DFT results

Mg8In2Bi (C2/m) was studied in r²SCAN, where its R at λ = 450 nm equals 81 %, its R at λ = 550 nm equals 81 %, its R at λ = 633 nm equals 80 % and its R at λ = 650 nm equals 80 %.
Within r²SCAN, AgCu2SiSe4 (I-42m) is found to have a R at λ = 450 nm of 25 %, a R at λ = 550 nm of 18 %, a R at λ = 633 nm of 13 % and a R at λ = 650 nm of 12 %.
Sr2PdPt3Al4 (P-4m2) was studied in r²SCAN, where its R at λ = 450 nm equals 61 %, its R at λ = 550 nm equals 65 %, its R at λ = 633 nm equals 66 % and its R at λ = 650 nm equals 67 %.
Sr3Zn2Ga4 (P-6m2) was studied in r²SCAN, where its R at λ = 450 nm equals 37 %, its R at λ = 550 nm equals 54 %, its R at λ = 633 nm equals 50 % and its R at λ = 650 nm equals 47 %.
Sc4Ag3Al (P4/mmm) was studied in r²SCAN, where its R at λ = 450 nm equals 44 %, its R at λ = 550 nm equals 45 %, its R at λ = 633 nm equals 52 % and its R at λ = 650 nm equals 54 %.
PtAgIn4 (P4/mmm) was studied in r²SCAN, where its R at λ = 450 nm equals 76 %, its R at λ = 550 nm equals 63 %, its R at λ = 633 nm equals 60 % and its R at λ = 650 nm equals 61 %.
Y2RuAuAl4 (Amm2) was studied in r²SCAN, where its R at λ = 450 nm equals 49 %, its R at λ = 550 nm equals 52 %, its R at λ = 633 nm equals 55 % and its R at λ = 650 nm equals 56 %.
SrCo3Si7 (R-3c) was studied in r²SCAN, where its R at λ = 450 nm equals 50 %, its R at λ = 550 nm equals 50 %, its R at λ = 633 nm equals 50 % and its R at λ = 650 nm equals 50 %.